Computed values

[revPBE] SnZnO2 in #156: unit-cell volume = 64.93 Å³, number of atoms in the cell = 4
[r2SCAN] GeCP2H5I3 in #38: unit-cell volume (Z = 2) = 619.4 Å³
[rev-vdW-DF2] Sb4S3 in #166: unit-cell volume (hexagonal axes) = 547.6 Å³, number of formula units Z = 3
[PET-OMat-S (machine-learned potential)] SrAg2Al2 in #129: unit-cell volume = 223.9 Å³, number of formula units Z = 2, volume per atom = 22.39 Å³